Simulation summary

LiSr2PtO6 in P2_1/c, monoclinic by HSE06 => magnitude of the largest Pt magnetic moment within atomic spheres 0.91 Bohr magnetons, magnitude of the largest O magnetic moment within atomic spheres 0.25 Bohr magnetons
In5P3As2 in I-4m2, tetragonal by PBEsol => minimum optical phonon frequency ω_min at the Γ point (imaginary modes negative) 44.00 cm⁻¹, average lattice thermal conductivity at 300 K 29.41 W/m-K, basal-plane (⊥ c) lattice thermal conductivity at T = 300 K 32.81 W/m-K, average lattice thermal conductivity of the isotopically pure crystal at 300 K 29.49 W/m-K
pyrochlore scandium pyrogermanate, gap: HSE06, wavelength: 589, thickness: 500 by r²SCAN with independent particles and HSE06's gap, at long wavelengths => long-wavelength refractive index (IPA) 1.99, long-wavelength birefringence in the independent-particle approximation 0.000; vs experiment: Sc2Ge2O7 (C2/m): refractive index 1.847
Zn2NiMn3O8 in C2/m, monoclinic by r²SCAN+U => Ni quadrupolar coupling magnitude 9.01 MHz, highest ν_NQR(Ni) 4.59 MHz
Zr2Fe21B6 in Fm-3m, cubic by r²SCAN => closest Fe–B contact distance 2.13 angstrom, NN Fe–Fe separation 2.38 angstrom, closest Zr–Fe contact distance 2.58 angstrom
Y2Cu3Si in Pmm2, orthorhombic by r²SCAN => Y 4d PDOS per atom integrated over occupied states 2.2, centroid of the occupied Y 4d PDOS (E_F = 0) -2.37 eV, Cu 3d PDOS per atom integrated over occupied states 9.7, centroid of the occupied Cu 3d PDOS (E_F = 0) -3.31 eV, Si 3p PDOS per atom integrated over occupied states 3.3, centroid of the occupied Si 3p PDOS (E_F = 0) -2.75 eV
tetragonal AgAlS2(101)/orthorhombic CsPbBr3(010) heterojunction by r²SCAN+rVV10 with HSE06 band edges => valence band discontinuity ΔE_v (positive if higher in AgAlS2) -0.293 eV, conduction band discontinuity ΔE_c (positive if higher in AgAlS2) 1.23 eV
MgPt5Al4 in P4/mmm, tetragonal by SevenNet-0 (machine-learned potential) => minimum optical phonon frequency ω_min at the Γ point (imaginary modes negative) 25.56 cm⁻¹